LaMnC (P4/nmm)
functional: r2SCAN+rVV10
electrons per atom (filled shells, La 5d): 2.2
band centre from the Fermi level (filled shells, La 5d): -2.00 eV
electrons per atom (filled shells, La 4f): 0.2
band centre from the Fermi level (filled shells, La 4f): -1.83 eV
electrons per atom (filled shells, Mn 3d): 5.7
band centre from the Fermi level (filled shells, Mn 3d): -2.59 eV